Calculations on orthorhombic tridymite (SiO2) in C2221 (+1.6% uniaxial strain along [100]) with HSE06+BSE yield an exciton binding energy (lowest direct state) of 1.352 eV and a real part of the complex refractive index at 589 nm with excitonic effects of 1.519. When unstrained SiO2 (quartz, P3121) is measured, the refractive index is 1.54 (natural). When unstrained SiO2 (α-quartz, P3121) is measured, the exciton binding energy is 0.6 eV (single crystal, approximate, absorption edge minus first exciton peak).
With HSE, we obtain for LaSn<sub>2</sub> in P-3m1 (on the lattice of SrSn2) a lowest optical phonon frequency at Γ (imaginary shown as negative) of 81.75 cm-1.
Calculations on ScFeCo2 in R-3m with Meep, on r2SCAN yield a 248 nm extinction ratio as a wire-grid polarizer of 23.6 dB and a WGP transmission T (λ = 248 nm) of 47 %.
With r2SCAN+U, we obtain for ZnMnGe<sub>2</sub>O<sub>6</sub> in C2/c a modulus of rigidity of 39.4 GPa, a modulus of elasticity in tension of 102 GPa, a Poisson's ratio (μ) of 0.29, a volumetric mass density of 4.87 g/cm^3, a bulk modulus −V(∂P/∂V) of 71.3 GPa and a universal elastic anisotropy (A<sub>U</sub>) of 1.5.
Calculations on holes in SrPtGe in P213 with r2SCAN + spin-orbit coupling (remark: The undoped crystal's own electrons and holes change the coefficient by 10 μV/K or more up to 10²¹ per cm³ at 300 K, up to 10²¹ at 600 K and up to 10²¹ at 900 K, and the second set's often at heavier doping and lower temperature too. Those values hang on the overlap, and on giving electrons and holes the same relaxation time. HSE06 gives these bands no gap) yield a Seebeck coefficient (1e+18 cm⁻³ doping, 900 K) of 21 μV K⁻¹, a Seebeck coefficient (1e+19 cm⁻³ doping, 900 K) of 21 μV K⁻¹, a Seebeck coefficient (1e+20 cm⁻³ doping, 900 K) of 21 μV K⁻¹ and a Seebeck coefficient (1e+21 cm⁻³ doping, 900 K) of 21 μV K⁻¹.
Calculations on ScNiSn<sub>2</sub> in Cmcm with r²SCAN yield an interband imaginary permittivity ε″ at 3 eV of 17 and an interband imaginary permittivity ε″ at 5 eV of 11.
With SevenNet-l3i5 (machine-learned potential), we obtain for FeCo<sub>4</sub>Ni<sub>8</sub> in C2/m a heat of formation of 0.0 eV/atom.
Calculations on TlAlMo2O8 in P-3m1 with LC-ωPBE yield a computed VBM–CBM gap of 11.1 eV.